crystal	method	remark	pressure [GPa]
amorphous Si64C17N11O8 (density 2.235 g/cm³)	r²SCAN+rVV10	a learned potential made the glass	-5.7
amorphous Si46B15C11N28 (density 2.865 g/cm³)	r²SCAN+rVV10	a learned potential made the glass	2.5
amorphous Si38C21N12H29 (at.%, density 2.510 g/cm³)	r²SCAN+rVV10	a learned potential made the glass	0.3